When Hf3PbBa2O9 (P4/mmm, no. 123) is calculated with SevenNet-0 (machine-learned potential), the unit-cell volume (Z = 1) is 220.2 Å³.
When rhombohedral perovskite GaLaO3 is calculated with vdW-DF3-opt2, the unit-cell volume (hexagonal axes) is 356.3 Å³, the number of formula units Z is 6 and the volume per atom is 11.88 Å³.
When Rb2PbGeBr6 (Pc) is calculated with r2SCAN meta-GGA, the unit-cell volume is 727.4 Å³, the number of formula units Z is 2 and the volume per atom is 36.37 Å³.
We ran AM05 on Hf2TiZrO8 (Amm2) and found that its unit-cell volume (24 atoms) is 257.7 Å³.
When NbP (I41md) is calculated with r2SCAN meta-GGA, the unit-cell volume is 127.5 Å³, the number of atoms in the cell is 8 and the volume per atom is 15.94 Å³.
We ran GFN1-xTB (tight binding) on SiGe7 (Cm, no. 8) and found that its unit-cell volume is 384.3 Å³ and its number of formula units Z is 2.
We ran r2SCAN meta-GGA on CuSr2SO2 (Immm, no. 71) and found that its unit-cell volume (12 atoms) is 215.9 Å³.
We ran PET-OMAD-S (machine-learned potential) on Pb3La5 (P6_3/mcm, no. 193) (remark: doubtful: it relaxed to a cell whose proportions differ from the given one's by over 8%) and found that its unit-cell volume is 531.5 Å³ and its number of atoms in the cell is 16.
We ran r2SCANh on HgTiMoO6 (Pbcn) and found that its unit-cell volume (36 atoms) is 432.0 Å³.
We ran r2SCAN meta-GGA on Y3Ni2O6 (I4/mmm) and found that its unit-cell volume is 261.1 Å³ and its number of formula units Z is 2.
When TlLuSe2 (R-3m, no. 166) is calculated with DFT (PBEsol), the unit-cell volume (hexagonal axes) is 321.9 Å³ and the number of formula units Z is 3.
When TiH (Cccm, no. 66) is calculated with r2SCAN meta-GGA, the unit-cell volume is 235.7 Å³ and the number of formula units Z is 12.
When Pb3Se2Te (I4/mmm, no. 139) is calculated with PET-OMat-S (machine-learned potential), the unit-cell volume is 383.4 Å³, the number of formula units Z is 2 and the volume per atom is 31.95 Å³.
When AlMn3Cr2 (P4/mmm, no. 123) is calculated with r2SCAN meta-GGA, the unit-cell volume (6 atoms) is 67.30 Å³.
We ran HSE06 hybrid DFT on AlWS4 (C2/m, no. 12) and found that its unit-cell volume (24 atoms) is 454.8 Å³ and its volume per atom is 18.95 Å³.
We ran PET-OMat-S (machine-learned potential) on Ga2Co2Ir2FeHf (P-4m2, no. 115) (remark: doubtful: it relaxed to a cell whose proportions differ from the given one's by over 8%) and found that its unit-cell volume is 111.7 Å³ and its number of formula units Z is 1.
When Zn4STe3 (P3m1, no. 156) is calculated with r2SCAN meta-GGA, the unit-cell volume is 210.2 Å³ and the number of formula units Z is 1.
We ran r2SCAN meta-GGA on ZrTa3N2 (Pc) and found that its unit-cell volume (Z = 2) is 166.1 Å³.
We ran GAM on In5P2AsSb2 (I-4m2, no. 119) and found that its unit-cell volume is 635.4 Å³ and its number of formula units Z is 2.
When GaV2C (P6_3/mmc, no. 194) is calculated with HISS, the unit-cell volume (8 atoms) is 91.04 Å³.
When ZnGeN2 (R3m, no. 160) is calculated with SevenNet-l3i5 (machine-learned potential), the unit-cell volume (hexagonal axes) is 143.0 Å³ and the number of formula units Z is 3.
We ran r2SCAN meta-GGA on CaPtLi2 (P4/mmm) and found that its unit-cell volume is 77.67 Å³, its number of atoms in the cell is 4 and its volume per atom is 19.42 Å³.
When CoCr5 (Cmmm, no. 65) is calculated with r2SCAN meta-GGA (remark: doubtful), the unit-cell volume (Z = 2) is 148.7 Å³.
We ran PET-MAD-S 1.6 (machine-learned potential) on KFr2H3 (I4/mmm, no. 139) and found that its unit-cell volume is 366.4 Å³ and its number of atoms in the cell is 12.
We ran PET-MAD-S 1.6 (machine-learned potential) on Ga3ZnCa (I-4m2, no. 119) and found that its unit-cell volume (10 atoms) is 191.4 Å³ and its volume per atom is 19.14 Å³.
We ran r2SCAN meta-GGA on PbSnZnCdAs4 (I-4, no. 82) and found that its unit-cell volume is 440.9 Å³, its number of formula units Z is 2 and its volume per atom is 27.55 Å³.
When CsCl-type AlRu is calculated with rev-vdW-DF2, the unit-cell volume is 26.74 Å³ and the number of formula units Z is 1.
We ran B3LYP on Ce15B8N25 (R-3c, no. 167) and found that its unit-cell volume (hexagonal axes, Z = 6) is 3845 Å³ and its volume per atom is 13.35 Å³.
When ZnTe (F-43m, no. 216) is calculated with DFT (PBEsol), the unit-cell volume (8 atoms) is 223.5 Å³.
When Ga4NP2As (Pmm2) is calculated with r2SCAN+rVV10+SOC, the unit-cell volume is 144.7 Å³, the number of atoms in the cell is 8 and the volume per atom is 18.09 Å³.
We ran r2SCAN+U on NaMnO2 (Pmmn) and found that its unit-cell volume (Z = 2) is 86.24 Å³ and its volume per atom is 10.78 Å³.
We ran r2SCAN meta-GGA on MgCu2SiSeS3 (Cm, no. 8) and found that its unit-cell volume is 310.2 Å³, its number of formula units Z is 2 and its volume per atom is 19.39 Å³.